First-principles data

tetragonal Sn2AlCuP4 [I-4] by HSE06 -> calculated min. direct gap 1.52 eV, calculated band gap with SOC 1.47 eV